DFT results

When monoclinic SnTiSSe3 (Pm) is calculated with r2SCAN+rVV10, the mean bond length between the Ti site and its 6 nearest neighbours is 2.548 Å.